Computed values

Task: estimate the PBEsol+D3(BJ) result for ordered HgSe0.5Te0.5 (R3m, #160).
Answer: calculated Eg 0.0 eV

Q: What does HSE give for Ag5F4Cl (I4/m, #87)?
A: The calculated Eg is 1.5 eV.

Q: What does rSCAN give for ordered Cd0.25Zn0.75Te0.25Se0.75 (Pm, #6)?
A: The calculated Eg is 1.2 eV.

Q: What does r²SCAN give for SnPb4Se5 (R-3m, #166) (+2.4% uniaxial strain along [1-100])?
A: The calculated Eg is 0.2 eV.